Computed values

| formula | theory | electron barrier [eV] |
|---|---|---|
| Pt(111) on CeO2(111) (fluorite structure) | r²SCAN+rVV10 with HSE06 band edges | 0.95 |